Simulation summary

Within HSE, hexagonal Y3CoAl3Si2 (P-62m, hexagonal) is found to have a unit cell volume of 167.9 Å³ and a number of formula units Z of 1.
B2 VTc was studied in GGA-PBEsol, where its unit-cell volume (Z = 1) equals 26.68 Å³.
Within PET-OMAD-S (machine-learned potential), tetragonal Pb6S3Se2Te (P4/mmm, tetragonal) is found to have a conventional cell volume (12 atoms) of 337.2 Å³.
Within LDA, cubic NaAg2 (Fd-3m, cubic) is found to have a unit-cell volume (24 atoms) of 459.6 Å³ and a volume per atom of 19.15 Å³.
Within r²SCAN, rhombohedral PdHfF6 (R-3, rhombohedral) is found to have a volume of the unit cell (hexagonal axes) of 364.3 Å³ and a number of formula units Z of 3.
cubic ScRhPdCd (F-43m, cubic) was studied in r²SCAN+rVV10, where its volume of the unit cell (16 atoms) equals 263.1 Å³.
Within r²SCAN, TlOF (Fddd) is found to have a volume of the unit cell (Z = 16) of 648.5 Å³ and a volume per atom of 13.51 Å³.
orthorhombic Ca2ZrO4 (Pbam, orthorhombic) was studied in r²SCAN, where its cell volume V equals 185.1 Å³ and its number of formula units Z equals 2.
rhombohedral Pd3TeO6 (R3, rhombohedral) was studied in GGA-PBEsol, where its unit cell volume (hexagonal axes) equals 365.7 Å³ and its number of formula units Z equals 3.
monoclinic Li2LaO2(OH) (P21/m, monoclinic) was studied in HSE, where its unit cell volume (Z = 2) equals 175.4 Å³.
Within r²SCAN, tetragonal TiCoIrAl (P4222, tetragonal) is found to have a cell volume V of 216.2 Å³, a number of atoms in the cell of 16 and a volume per atom of 13.51 Å³.
Within MACE-MPA-0 (machine-learned potential), monoclinic Na5InSe4 (P21/m, monoclinic) is found to have a cell volume (20 atoms) of 541.7 Å³ and a volume per atom of 27.09 Å³.
Within r²SCAN+U, tetragonal NaGdCu2F8 (I422, tetragonal) is found to have a cell volume V of 300.2 Å³, a number of atoms in the cell of 24 and a volume per atom of 12.51 Å³.
Within GGA-PBEsol, monoclinic Ni2AuAgPb4 (P2/m, monoclinic) is found to have a unit cell volume of 169.7 Å³ and a number of formula units Z of 1.
monoclinic Sr2Ta2O7 (C2/m, monoclinic) was studied in r²SCAN, where its unit-cell volume (22 atoms) equals 394.6 Å³ and its volume per atom equals 17.94 Å³.
Within GGA-PBEsol, tetragonal Mg2Sc2Mn (I4/mmm, tetragonal) is found to have a unit cell volume of 198.1 Å³, a number of formula units Z of 2 and a volume per atom of 19.81 Å³.
Within revPBE, tetragonal ordered PbHf0.5Ti0.5O3 (P4/mmm, tetragonal) is found to have a unit cell volume of 137.0 Å³ and a number of atoms in the cell of 10.
rock-salt SiC (Fm-3m) was studied in r²SCAN+D3(BJ), where its unit cell volume equals 64.53 Å³ and its number of formula units Z equals 4.
B2 LaAg was studied in PBE0, where its unit cell volume (Z = 1) equals 56.56 Å³.
tetragonal Y3IrS2 (I4/mmm, tetragonal) was studied in r²SCAN, where its cell volume equals 267.8 Å³ and its number of formula units Z equals 2.
Ta5Pt (Cmmm) was studied in MACE-MPA-0 (machine-learned potential), where its cell volume V equals 213.3 Å³ and its number of formula units Z equals 2.
Within PET-OMat-S (machine-learned potential), monoclinic In3AlN3As (Pm, monoclinic) is found to have a cell volume (8 atoms) of 144.8 Å³.
MgZnCdHgSe4 (I-4) was studied in LDA, where its unit cell volume equals 413.5 Å³, its number of atoms in the cell equals 16 and its volume per atom equals 25.84 Å³.
monoclinic Cd3HgZn2Se6 (Cm, monoclinic) was studied in r²SCAN, where its conventional cell volume equals 641.7 Å³ and its number of formula units Z equals 2.